LaBiGa2O6 (space group I-42m) by PBE => unit cell volume (Z = 2) 240.6 Å³
tetragonal Zr2FeIn intermetallic (space group P4/mmm, #123) by r2SCAN (remark: doubtful: it relaxed to a cell whose proportions differ from the given one's by over 8%) => cell volume 78.15 Å³, number of atoms in the cell 4
Ga3PAs2 (space group Imm2) by PBEsol => conventional cell volume 261.2 Å³, number of formula units Z 2, volume per atom 21.77 Å³
Y2Pt2In3 (space group C2/m) by PBEsol => unit cell volume (Z = 2) 302.1 Å³, volume per atom 21.58 Å³
monoclinic YAuLi intermetallic (space group Cm, #8) by HISS => unit cell volume 250.9 Å³, number of atoms in the cell 12
triclinic NaCuI6 (sodium copper iodide) (space group P-1, #2) by r²SCAN+SOC => unit cell volume 345.2 Å³, number of formula units Z 1
hexagonal Ag3F2 (silver fluoride) (space group P63/mcm, #193) by HSE06 => cell volume V 152.6 Å³, number of atoms in the cell 10
BaPb3 (space group R-3m) by SevenNet-l3i5 (machine-learned potential) => unit cell volume (hexagonal axes) 1263 Å³, number of formula units Z 9
tetragonal Pt2CdGa intermetallic (space group P4/mmm, #123) by PBEsol => unit-cell volume (Z = 1) 62.34 Å³
monoclinic Lu2OsIr3B4 (lutetium osmium iridium boride) (space group C2, #5) by r2SCAN => unit cell volume 286.2 Å³, number of formula units Z 2
orthorhombic Pd4Au intermetallic (space group Immm, #71) by MACE-MPA-0 (machine-learned potential) => unit cell volume (10 atoms) 160.5 Å³
bcc Li by PBEsol => cell volume V 40.28 Å³, number of atoms in the cell 2
tetragonal PtCu2 intermetallic (space group I4/mmm, #139) by PBEsol => cell volume (Z = 2) 75.20 Å³
tetragonal HfGeTe (space group P4/nmm, #129) by r2SCAN => unit cell volume (6 atoms) 142.5 Å³
rhombohedral Sm3BiO6 (samarium bismuth oxide) (space group R-3, #148) by r²SCAN+rVV10 => unit-cell volume (hexagonal axes, Z = 6) 989.4 Å³
monoclinic Fr2CdSnPo4 (space group C2/c, #15) by r²SCAN+rVV10 => unit cell volume (Z = 8) 2925 Å³
orthorhombic HfSnO4 (hafnium tin oxide) (space group Cmmm, #65) by PBEsol => unit cell volume (12 atoms) 149.9 Å³
honeycomb Li2IrO3 by SevenNet-l3i5 (machine-learned potential) => cell volume V (24 atoms) 225.3 Å³, volume per atom 9.387 Å³
ScPt6Cu (space group P4/mmm) by PET-OMat-S (machine-learned potential) => conventional cell volume 123.2 Å³, number of atoms in the cell 8
orthorhombic Dy3Co3Zn intermetallic (space group Cmcm, #63) by r²SCAN+rVV10 => unit cell volume (Z = 4) 516.9 Å³, volume per atom 18.46 Å³
monoclinic Gd5Y3O12 (gadolinium yttrium oxide) (space group C2, #5) by r2SCAN => unit cell volume 1235 Å³, number of atoms in the cell 80, volume per atom 15.44 Å³
tetragonal Sr2MgMoO6 by PET-OMat-S (machine-learned potential) => unit-cell volume 253.7 Å³, number of formula units Z 2, volume per atom 12.68 Å³
cubic Fe (space group Fm-3m, #225) by PBEsol => volume of the conventional unit cell (4 atoms) 40.02 Å³
cubic ThBi intermetallic (space group Pm-3m, #221) by PET-OMat-S (machine-learned potential) => conventional cell volume (2 atoms) 61.35 Å³, volume per atom 30.68 Å³